Computed values

DFT-r2SCAN run on Sc₃ZrCu₂ (P4/mmm) finished: magnitude of CQ(Cu) = 2.93 MHz, highest ν_NQR(Cu) = 1.47 MHz
r²SCAN+rVV10 run on SrMn₂Sb₂ (P-3m1) finished: magnitude of CQ(Mn) = 8.66 MHz, highest ν_NQR(Mn) = 2.60 MHz, EFG tensor eigenvalue Vzz for Sb = -1.67 ×10²¹ V/m², EFG asymmetry (Sb) = 0.00, magnitude of CQ(Sb) = 21.9 MHz, highest ν_NQR(Sb) = 6.57 MHz
DFT-r2SCAN run on Sc2GaAlC (P4/mmm) finished: magnitude of CQ(Ga) = 10.7 MHz, highest ν_NQR(Ga) = 5.36 MHz, EFG tensor eigenvalue Vzz for Al = -5.72 ×10²¹ V/m², EFG asymmetry (Al) = 0.00, magnitude of CQ(Al) = 20.3 MHz, highest ν_NQR(Al) = 6.09 MHz
DFT-r2SCAN run on LuRuGa₂ (P2₁/m) finished: magnitude of CQ(Ru) = 51.6 MHz, highest ν_NQR(Ru) = 15.3 MHz, EFG tensor eigenvalue Vzz for Ga = 6.81 ×10²¹ V/m², EFG asymmetry (Ga) = 0.93, magnitude of CQ(Ga) = 28.2 MHz, highest ν_NQR(Ga) = 16.0 MHz
DFT-r2SCAN run on KNi₂S₂ (I4/mmm) finished: magnitude of CQ(Ni) = 11.0 MHz, highest ν_NQR(Ni) = 5.50 MHz, EFG tensor eigenvalue Vzz for S = -2.90 ×10²¹ V/m², EFG asymmetry (S) = 0.00, magnitude of CQ(S) = 4.87 MHz, highest ν_NQR(S) = 2.44 MHz
DFT-r2SCAN run on ThZrGe₂O₈ (I-4m2) finished: magnitude of CQ(Zr) = 2.04 MHz, highest ν_NQR(Zr) = 0.613 MHz
DFT-r2SCAN run on CaMnRh (P4/nmm) finished: magnitude of CQ(Mn) = 3.94 MHz, highest ν_NQR(Mn) = 1.10 MHz, EFG tensor eigenvalue Vzz for Rh = 0.51 ×10²¹ V/m², EFG asymmetry (Rh) = 0.69
r²SCAN+rVV10 run on RhTe₆Br₃ (R-3c) finished: magnitude of CQ(Br) = 159 MHz, highest ν_NQR(Br) = 80.4 MHz